Cu6InGe (Pmm2) was studied in GGA-PBEsol, where its unit-cell volume equals 103.4 Å³ and its number of formula units Z equals 1.
PtZnTi<sub>4</sub> (No. 65) was studied in r²SCAN, where its unit-cell volume equals 191.2 Å³ and its number of formula units Z equals 2.
WRb<sub>4</sub>SeO<sub>6</sub> (No. 143) was studied in PET-OMat-S+D3(BJ) (machine-learned potential), where its unit-cell volume equals 281.1 Å³ and its number of formula units Z equals 1.
Within GGA-PBEsol, Pt<sub>3</sub>Co<sub>3</sub>Fe (No. 8) is found to have a unit-cell volume (14 atoms) of 178.3 Å³ and a volume per atom of 12.73 Å³.
Fe<sub>2</sub>CeB<sub>5</sub>C (No. 44) was studied in GGA-PBE, where its unit-cell volume equals 158.4 Å³, its number of atoms in the cell equals 18 and its volume per atom equals 8.800 Å³.
Within r²SCAN, ReBaO<sub>4</sub> (No. 88) is found to have a unit-cell volume of 407.5 Å³, a number of formula units Z of 4 and a volume per atom of 16.98 Å³.
CaSeO3 (P21/c) was studied in r²SCAN, where its unit-cell volume (Z = 4) equals 283.4 Å³ and its volume per atom equals 14.17 Å³.
rock-salt indium arsenide (No. 225) was studied in r²SCAN, where its unit-cell volume (Z = 4) equals 183.5 Å³.
InPdTi<sub>4</sub>C<sub>2</sub> (No. 187) was studied in PET-OMAD-S (machine-learned potential), where its unit-cell volume (Z = 1) equals 109.5 Å³.
Pb<sub>3</sub>V (No. 223) was studied in GGA-PBEsol, where its unit-cell volume (Z = 2) equals 204.5 Å³.
NiCoHfSi<sub>2</sub> (No. 67) was studied in GGA-PBEsol, where its unit-cell volume (20 atoms) equals 261.7 Å³.
CuCeO<sub>3</sub> (No. 167) was studied in GGA-PBEsol, where its unit-cell volume (hexagonal axes) equals 336.5 Å³, its number of formula units Z equals 6 and its volume per atom equals 11.22 Å³.
indium bismuthide (No. 64) was studied in r²SCAN+rVV10, where its unit-cell volume equals 463.2 Å³ and its number of atoms in the cell equals 16.
Within r²SCAN+rVV10, Bi<sub>3</sub>Sr<sub>6</sub>O (No. 36) is found to have a unit-cell volume (40 atoms) of 1564 Å³ and a volume per atom of 39.11 Å³.
Within GGA-PBEsol, Ba<sub>2</sub>NCl (No. 166) is found to have a unit-cell volume (hexagonal axes) of 320.7 Å³, a number of atoms in the cell of 12 and a volume per atom of 26.73 Å³.
Within r²SCAN+rVV10, KGdNb6Cl18 (R3) is found to have a unit-cell volume (hexagonal axes, 78 atoms) of 1884 Å³.